DFT results

ordered GaSe0.75S0.25 (#186), temperature: 900, carriers: electrons, doping: 19 / r2SCAN / AMSET n-type PF_best/PF_worst at 900 K and the optimal doping for the best axis: 6.3 / peak dimensionless figure of merit for electron carriers at 900 K with an assumed phonon thermal conductivity κ_ph: 1.32 / conduction-band deformation potential: 3.6 eV / electronic relative permittivity ε_el provided to AMSET: 6.6